1. hexagonal ordered UGa1.5Al0.5 (space group P6_3/mmc, No. 194): r2SCAN meta-GGA net spin moment 0.00 μB per atom
2. tetragonal HfTi2Ga (space group P4/mmm, No. 123): r2SCAN meta-GGA net spin moment 0.00 μB per atom
3. tetragonal Li2RuF6 (space group P4_2/mnm, No. 136): r2SCAN meta-GGA net spin moment 0.00 μB per atom
4. orthorhombic RuCrSb2 (space group Pmc2_1, No. 26): vdW-DF-C09 net spin moment 0.72 μB per atom